Calculated properties

Formula	Symmetry	Functional	Unscreened intraband plasma energy [eV]	Smallest principal value of unscreened ħω_p [eV]	Solar absorptance of an opaque sample [%]	T_vis of a 10 nm film [%]	Spectral width of the hyperbolic regime [eV]	Average imaginary part of the interband relative permittivity (800–2500 nm)
orthorhombic Ir1 Pt1 W2	Pmm2	r²SCAN	5.50	4.04	42	19	0.00	34